Compound & Space group & Functional & Formation energy [eV per atom] \\
\hline
Sr2SnZrO6 & Fm-3m, No. 225 & SevenNet-0+D3(BJ) (machine-learned potential) & -2.86 \\
VS2Br2 & P-1, No. 2 & r²SCAN+rVV10 & -0.82 \\
Th2COF2 & P-4m2, No. 115 & HSE06 hybrid DFT & -2.96 \\
chalcopyrite MgSiP2 & - & r2SCAN meta-GGA & -0.53 \\
Gd2Au2In & P4/mbm, No. 127 & r2SCAN meta-GGA & -0.86 \\
CaMgSe2 & P3m1, No. 156 & HSE06 hybrid DFT & -1.70 \\
TaIrCo2 & P4/mmm, No. 123 & DFT (PBE) & -0.37 \\
Ag2UTcO6 & R-3, No. 148 & r2SCAN meta-GGA & -1.85 \\
CoRuF6 & R-3 & r²SCAN+U & -2.14 \\
KOs2O6 & P-31m, No. 162 & r2SCAN meta-GGA & -1.27 \\
γ-VH2 & Fm-3m, No. 225 & PET-OMat-S (machine-learned potential) & -0.23 \\
Sr3Cu2O5 & Immm, No. 71 & r2SCAN meta-GGA & -2.16 \\
BaAuSF & P4/nmm, No. 129 & DFT (PBEsol) & -1.94 \\
CsK2Au2 & I4/mmm, No. 139 & DFT (PBEsol) & -0.14 \\
PuZrN2 & I4_1/amd, No. 141 & r2SCAN meta-GGA & -1.76 \\
LaNi2P2 & I4/mmm, No. 139 & DFT (PBE) & -1.01 \\